Computed values

Formula	Symmetry	Theory	Result
BaAsF5	P-1	r2SCAN shifted to the HSE06 gap	refractive index at 589 nm in a direction 15° from the a axis 1.56; refractive index at 589 nm for light polarized at 26° to b 1.61; refractive index n for 589 nm light polarised at 24° to the c axis 1.64
BiVSe2	C2	DFT (r2SCAN)	slope of ln(magnetic moment) vs. ln(volume) 0.48; hydrostatic bulk modulus 61.3 GPa
CsLiMoF6	C2	r2SCAN+U	hole mass 5° off [10−1] 23 m_e
ScMg6Ag	P4/mmm	DFT (r2SCAN)	B_0 48 GPa